Computed values

InHOS (space group P21/m) by DFT-r2SCAN → cell volume (8 atoms) 125.9 Å³, volume per atom 15.73 Å³
AlBK$_{2}$O$_{6}$Zr (space group R3m) by DFT-PBE → unit cell volume (hexagonal axes, 33 atoms) 481.6 Å³
Cs6Hf3AsF15 (space group P31m) by DFT-r2SCAN → conventional cell volume (Z = 1) 548.0 Å³, volume per atom 21.92 Å³
Ca$_{3}$InN$_{3}$ (space group P6$_{3}$/m) by r2SCAN+SOC → volume of the conventional unit cell (14 atoms) 240.5 Å³